First-principles data

Crystal & Space group & System & Theory & Remark & Result \\
\hline
SnSiTe3 & P-31m & sheet, 1 layer & rVV10 & - & cleavage energy 0.42 J/m2 \\
Al1 La1 O6 Sc1 Y1 & R3, #146 & - & r2SCAN meta-GGA & - & volume 12.4 Å³/atom \\
sillenite-type Bi$_{12}$GeO$_{20}$ & - & - & r2SCAN meta-GGA & - & mean on site force constant (Bi) 221 N/m; mean on site force constant (Ge) 531 N/m; mean on site force constant (O) 157 N/m \\
Hg1 Mg1 P4 Sn2 & I$\bar{4}$, #82 & holes & HSE06 + SOC & - & highest power factor over relaxation time (with a coefficient of at least 100 microvolt per K, 300 K) 13 ×10¹⁰ W/(m K² s) \\
Br1 Cl1 I1 Pu1 & Imm2, #44 & - & HSE06 hybrid DFT & - & theoretical least direct gap 3.18 eV \\
Ba2TiO4 & P21/c & Al on Ti's site & r2SCAN with HSE06 band edges & further charges may be stable & emission width at 300 K (electron capture at charge 0) 0.65 eV \\
Fe2MoMn & Immm & - & r2SCAN meta-GGA & doubtful & density of states within about 0.4 eV of the Fermi level 0.875 states/eV per atom; spin polarisation near the Fermi level 12.00 %; largest spin moment on one atom 3.014 μB \\
Na2 Np2 O7 & C2/m, #12 & - & r2SCAN+U & - & mean Bader basin volume (Na) 8.8 Å³; mean Bader basin volume (Np) 14.3 Å³; mean Bader basin volume (O) 15.7 Å³ \\
Co1 Fe7 & Immm, #71 & - & DFT (PBEsol) & - & phonon-limited resistivity at 300 K 8.3 μΩ cm \\
bcc Li(110) on orthorhombic PdSi(011) & - & - & r2SCAN+rVV10 & - & work of separation 2.25 J/m²; shortest distance across 2.41 Å; contact potential -1.54 eV \\
Ge1 O6 Te2 & P2$_1$/c, #14 & neutral missing germanium atom ($\mathrm{v_{Ge}}$), Ge-rich & r2SCAN meta-GGA & - & change of net moment 0.0 μB \\
double perovskite NaCa$_2$IO$_6$ & - & - & r2SCAN meta-GGA & - & electron Frohlich coupling 2.92; electron polaron binding 177 meV; electron polaron mass 1.3 m_e; mean longitudinal polar phonon 58 meV \\
BaGa12O19 & P63mc & - & r2SCAN meta-GGA & - & density 6.32 g/cm³; energy above competing phases 0 meV/atom; cohesive energy 4.99 eV/atom \\
In2S3 & Cmc21 & - & r2SCAN + SOC & - & valence spin splitting 10 meV; conduction spin splitting 0.00 meV \\
OsO3F2 & P21/c & at 300 K & r2SCAN+rVV10 & - & frequency below which heat is carried in 100 nm grains (50%) 39 cm-1; frequency below which heat is carried in 100 nm grains (90%) 163 cm-1 \\
CrTi4Se8 & C2/m & - & r2SCAN meta-GGA & - & net magnetic moment 0.00 μB/atom \\
O3 Sr1 Zn2 & Immm, #71 & - & PBEsol, with HSE06's band energies & - & acoustic phonons' share of the electrons' resistance, to the nearest 5% 0.00 %; momentum relaxation time of electrons 23 fs; electron mobility from full matrix elements, along the best axis 130 cm²/(V s); size of the Seebeck coefficient with 10¹⁸ electrons per cm³, by that model 300 μV/K; electrons' density-of-states mass on HSE06's bands 0.31 mₑ; weighted electron mobility, the mobility times the density-of-states mass to the power 3/2 22 cm²/(V s) \\
B1 Ca1 La1 O4 & Pnma, #62 & - & r2SCAN meta-GGA & - & rms displacement along one axis at 298 K (Ca) 0.091 Å; rms displacement along one axis at 298 K (La) 0.075 Å; rms displacement along one axis at 298 K (B) 0.083 Å; rms displacement along one axis at 298 K (O) 0.098 Å \\
F1 O3 P1 Sn1 & P2$_1$/c, #14 & - & r2SCAN and r2SCAN+rVV10 & - & highest polar longitudinal frequency 1211 cm-1 \\
Ge1 Sr4 Zn3 & Pmm2, #25 & - & r2SCAN meta-GGA & - & net magnetic moment 0.00 μB/atom \\
CsBrCl2 & P63/mmc & - & DFT (PBEsol) & - & volume 49.2 Å³/atom \\
Li6 N4 W1 & P4$_2$/nmc, #137 & free carriers (electrons) & r2SCAN + SOC & - & highest power factor over relaxation time (300 K) 11 ×10¹⁰ W/(m K² s); highest power factor over relaxation time (600 K) 29 ×10¹⁰ W/(m K² s); highest power factor over relaxation time (900 K) 38 ×10¹⁰ W/(m K² s) \\
half-Heusler MgNiBi & F$\bar{4}$3m, #216 & - & r2SCAN meta-GGA & - & elastic constant (C11) 133 GPa; elastic constant (C12) 50.4 GPa; elastic constant (C44) 38.0 GPa \\
B1 Cu3 Ni3 Zn2 & P$\bar{6}$2m, #189 & - & r2SCAN meta-GGA & - & plasma frequency 5.13 eV; rms Fermi velocity 5.25 ×10⁵ m/s; resistivity times mean free path 10.5 ×10⁻¹⁶ Ω m²; lowest plasma frequency 4.77 eV; highest plasma frequency 5.79 eV; resistivity times mean free path along best axis 7.56 ×10⁻¹⁶ Ω m² \\
Mn1 Sc3 Te2 Zr3 & P$\bar{6}$2m, #189 & - & r2SCAN meta-GGA & - & states at the Fermi level per eV per atom of its element (Sc 3d) 0.77; states at the Fermi level per eV per atom of its element (Zr 4d) 0.77; states at the Fermi level per eV per atom of its element (Mn 3d) 0.42; states at the Fermi level per eV per atom of its element (Te 5s) 0.003; states at the Fermi level per eV per atom of its element (Te 5p) 0.045 \\
C1 Mn2 Zn1 & P4/nmm, #129 & - & r2SCAN meta-GGA & - & largest atomic moment 3.18 μB; magnetisation 0.00 T; size of the spin polarisation at Fermi level 0.00 %; lead of parallel spins over the best other order -82 meV per magnetic atom \\
Ag3 Al5 Ba1 & Cmcm, #63 & - & revTPSS & - & volume 20.6 Å³/atom \\
Ge2 Ru3 Ta2 & R3m, #160 & - & r2SCAN meta-GGA & - & energy above hull 0.0 meV/atom; cohesive energy 6.55 eV/atom; density 12.16 g/cm³; formation energy with spin-orbit coupling -0.470 eV/atom \\
In4AsP3 & Amm2 & P vacancy, site 4d at 0 0.25 0.62 & r2SCAN+rVV10 with HSE06 band edges & further charges may be stable & transition level above valence band (+1/-1) 0.78 eV; transition level below conduction band (+1/-1) 0.32 eV \\
Ga1 Nb5 & Cmmm, #65 & (110) slab, terminated by half a plane of Ga, with Nb beneath & r2SCAN meta-GGA & - & tensile surface stress averaged over directions 2.6 N/m \\
Ni1 Pt2 W1 & - & (100)-oriented film, film thickness ca. 10 Å, Miller indices {110} in the underlying tetragonal lattice, Mn substitution at the outermost Ni positions & r2SCAN meta-GGA & - & density of states within about 0.2 eV of the Fermi level 0.689 states/eV per atom; spin polarisation near the Fermi level -8.67 %; largest spin moment on one atom 4.425 μB \\
Co1 Hf4 P1 & P4/mcc, #124 & (001) slab, terminated by half a plane of CoP, with 4 Hf beneath & r2SCAN meta-GGA & - & work function 3.98 eV \\